DFT results

GGA-PBEsol predicts that YIn4As5 (No. 119) has a lowest optical phonon at the zone centre (negative if imaginary) of 22.62 cm⁻¹.